Compound; Theory; Thermal trap depth (1st electron) [eV]; Relaxation energy of the first added electron [eV]; Effective correlation energy U_eff [eV]
vacancy (CN = 4 site) neighboring Ti and Y (HfO₂ host, Δμ(O) = −3 eV); r2SCAN (Freysoldt); 1.77; 1.01; 0.522